Calculated properties

CaFe2C2 [I4/mmm], at 6 GPa; r2SCAN meta-GGA; relative volume variation: -4.229 %
tetragonal pentatungsten trisilicide [#140], at 3 GPa; r2SCAN meta-GGA; relative volume variation: -1.021 %